Computed values

When monoclinic Sr7Si21N32 (space group Pm) is calculated with r²SCAN, the unit cell volume is 724.2 Å³ and the number of atoms in the cell is 60.
When hexagonal Mn6LaGe6 (space group P6/mmm) is calculated with r²SCAN, the unit cell volume (13 atoms) is 197.2 Å³ and the volume per atom is 15.17 Å³.
We ran SG4 on YZrNi4Al2 (space group P-6m2) and found that its cell volume is 121.1 Å³ and its number of formula units Z is 1.
We ran GGA-PBEsol on hexagonal MoTiGe (space group P-62m) and found that its cell volume is 138.6 Å³ and its number of formula units Z is 3.
When monoclinic Ni3Ag7 (space group C2/m) is calculated with GGA-PBEsol, the unit cell volume (Z = 2) is 295.2 Å³.
We ran r²SCAN on orthorhombic B3SbAs2 (space group Imm2) and found that its cell volume is 181.3 Å³ and its number of formula units Z is 2.
When Nb2PtPd (space group P4/mmm) is calculated with HSEsol+SOC, the conventional cell volume (Z = 1) is 62.28 Å³.
When cubic InAl3As4 (space group P-43m) is calculated with GGA-PBEsol, the unit cell volume is 192.2 Å³ and the number of formula units Z is 1.